Computed values

compound	space group	method	remark	result
ZnCoMn2	F-43m, #216	DFT (PBEsol)	doubtful	unit cell volume (16 atoms) 183.5 Å³
CrKSb2S7	C2, #5	MACE-MPA-0 (machine-learned potential)	-	unit-cell volume (Z = 2) 674.3 Å³
CrScSr3O6	R-3c, #167	r2SCAN+U	-	volume of the unit cell (hexagonal axes) 889.7 Å³; number of atoms in the cell 66
ordered Hf0.25Ti0.75S2	R-3m, #166	PET-OMAD-S (machine-learned potential)	-	cell volume (hexagonal axes, 36 atoms) 697.3 Å³
Rb3K2AgSb2	R-3m	r2SCAN meta-GGA	-	cell volume (hexagonal axes) 943.8 Å³; number of atoms in the cell 24
InCu2Ag	Pm, #6	r2SCAN meta-GGA	-	unit cell volume (Z = 2) 123.8 Å³
MoNbTi	I4mm, #107	r2SCAN meta-GGA	-	unit cell volume 100.2 Å³; number of formula units Z 2; volume per atom 16.70 Å³
Hf4PdAl	I422	PET-OMat-S (machine-learned potential)	-	unit cell volume 240.1 Å³; number of atoms in the cell 12
fluorite-type In2Au	-	rSCAN	-	unit cell volume 284.7 Å³; number of atoms in the cell 12
Fr3IrF6	Fm-3m	r2SCAN meta-GGA	-	unit cell volume 914.4 Å³; number of formula units Z 4; volume per atom 22.86 Å³
Os5Mo2Th3	R-3m, #166	r2SCAN meta-GGA	-	conventional cell volume (hexagonal axes, 90 atoms) 1729 Å³; volume per atom 19.21 Å³
MnCuLiS2	P2/m, #10	r2SCAN meta-GGA	-	cell volume (Z = 2) 163.3 Å³
Tl5Pd3Cs2	R-3m, #166	r2SCAN meta-GGA	-	unit cell volume (hexagonal axes) 924.0 Å³; number of formula units Z 3
IrCoTi2Zr2Si4	C222, #21	r2SCAN meta-GGA	-	unit cell volume (Z = 2) 313.5 Å³
Be2Si2AsP3	C2, #5	HSEsol	-	unit cell volume 269.8 Å³; number of formula units Z 2
Zn3CaO4	Pm, #6	r2SCAN meta-GGA	-	unit cell volume 104.2 Å³; number of formula units Z 1; volume per atom 13.02 Å³
OsVNa2O6	R-3, #148	DFT (PBEsol)	-	unit-cell volume (hexagonal axes, 30 atoms) 318.2 Å³
Au2AgCu	P4/mmm, #123	r2SCAN meta-GGA	-	unit cell volume 64.08 Å³; number of atoms in the cell 4
Ta2ON2	P2/m	r2SCAN meta-GGA	-	cell volume 230.6 Å³; number of formula units Z 4
MoPd23Sr8O32	I-4m2, #119	HSE06 hybrid DFT	-	unit cell volume (Z = 2) 1587 Å³
KAsO3	P-1, #2	r2SCAN meta-GGA	-	unit cell volume 527.7 Å³; number of formula units Z 6; volume per atom 17.59 Å³
TiNb2Mo3	Cmmm	r2SCAN meta-GGA	-	cell volume V 196.3 Å³; number of atoms in the cell 12
VSiGe	P3212, #153	DFT (PBEsol)	-	volume of the unit cell (Z = 3) 120.7 Å³
MgFePt2	P4/mmm	MACE-MPA-0 (machine-learned potential)	-	unit cell volume 60.02 Å³; number of atoms in the cell 4; volume per atom 15.01 Å³